V<sub>3</sub>NbAl<sub>2</sub>N<sub>2</sub> [No. 156], biaxial ε<sub>∥</sub> = -1.5%, (11-20) plane by r2SCAN → ε<sub>⊥</sub> (normal to the (11-20) plane) 1.121 %